First-principles data

Ca6Si2O (P21/c)
functional: DFT (r2SCAN)
conduction-band effective mass: 0.49 m_0

POCl3 (Pmn21)
functional: r²SCAN+D3(BJ)
conduction-band effective mass: 1.56 m_0

AgIrS2 (P-3m1)
functional: vdW-DF-cx
conduction-band effective mass: 0.24 m_0

Ca4Ba2Se5S (C2, monoclinic)
functional: DFT (r2SCAN)
remark: doubtful
conduction-band effective mass: 0.41 m_0

AlCd2AgS4 (I-42m, tetragonal)
functional: DFT (r2SCAN)
conduction-band effective mass: 0.20 m_0

CrInS3 (Cmc21, orthorhombic)
functional: r²SCAN+rVV10
conduction-band effective mass: 10.00 m_0

La7RuCl12 (R-3)
functional: r²SCAN+rVV10
conduction-band effective mass: 7.30 m_0

Al8P5As3 (Amm2, orthorhombic), in the Al8P5Sb3 lattice
functional: DFT-PBEsol
remark: doubtful
conduction-band effective mass: 0.33 m_0

V2AcGdO8 (I-4m2, tetragonal)
functional: DFT (r2SCAN)
conduction-band effective mass: 1.20 m_0

Bi9YBa10O30 (P-1, triclinic)
functional: DFT (r2SCAN)
conduction-band effective mass: 0.74 m_0

SbGaS2Te (Cc)
functional: N12
remark: doubtful
conduction-band effective mass: 0.82 m_0

Sr2Nb2O7 (C2/m)
functional: DFT (r2SCAN)
conduction-band effective mass: 2.80 m_0